First-principles data

## Ti2Mn2CoIrSi2 (P-4m2, #115)
DFT-r2SCAN results
Co NQCC (absolute value): 4.58 MHz
highest nuclear quadrupole resonance frequency of cobalt: 0.982 MHz
Si-site field-gradient asymmetry parameter: 0.63

## Ca5PdZn4 (P4/mmm)
DFT-r2SCAN results
EFG tensor eigenvalue Vzz for Pd: -4.92 ×10²¹ V/m²
Pd-site field-gradient asymmetry parameter: 0.00
Pd NQCC (absolute value): 78.5 MHz
highest nuclear quadrupole resonance frequency of palladium: 23.6 MHz

## SrAg2GaSn (I4mm, #107)
DFT-r2SCAN results
bulk resistivity times mean free path along the axis where the product is largest: 16.4 ×10⁻¹⁶ Ω m²

## TiV14W (Cmmm)
DFT-r2SCAN results
magnetic moment per atom: 0.1 μB/atom